First-principles data

La<sub>5</sub>Ru<sub>3</sub>Ga<sub>2</sub> (I2<sub>1</sub>3) by r2SCAN => average Bader volume per La atom 24.1 Å^3, average Bader volume per Ru atom 26.6 Å^3, average Bader volume per Ga atom 21.3 Å^3
CsBiSnBr<sub>6</sub> (P312) by r2SCAN+rVV10 => average Bader volume per Cs atom 40.9 Å^3, average Bader volume per Bi atom 22.3 Å^3, average Bader volume per Sn atom 23.9 Å^3, average Bader volume per Br atom 43.2 Å^3